Simulation summary

formula, symmetry, case, theory, heat-carrier mean free path (median) [nm], median v_g of heat-carrying phonons [km s⁻¹], median heat-carrier lifetime [ps]
FeRuO4, P21/c, at 600 K, r2SCAN+U, 24, 3.9, 5.2
GaMoO₃, "C2/c, monoclinic", calculated at 600 K, r2SCAN+U, 43, 3.1, 12
ordered LiTa₀.₅Nb₀.₅O₂, "P-6m2, hexagonal", calculated at 300 K, r²SCAN, 25, 3.9, 6.0
TeO3, C2/m, at 600 K, r2SCAN+rVV10, 56, 4.6, 15
Ca₂VN₃, "C2/c, monoclinic", calculated at 600 K, r²SCAN, 4.7, 3.2, 1.4
Cu₂GeS₃, "Cmc2₁, orthorhombic", calculated at 300 K, r²SCAN, 150, 2.6, 51
NaSrAs, "P-62m, hexagonal", calculated at 600 K, r2SCAN+rVV10, 10, 2.4, 4.3
Sr₃HoRhO₆, "R-3c, rhombohedral", calculated at 300 K, r²SCAN, 30, 2.9, 8.5
Zr₃Zn₃N, "Fd-3m, cubic", calculated at 300 K, r²SCAN, 33, 2.9, 12
SrMnSbF, "P4/nmm, tetragonal", calculated at 300 K, r²SCAN, 21, 2.0, 11
Ni₂InSbO₆, "R3, rhombohedral", calculated at 300 K, r2SCAN+U, 95, 3.4, 25
CaTi2O4-type MgCr₂O₄, -, calculated at 600 K, r2SCAN+U, 12, 4.5, 2.1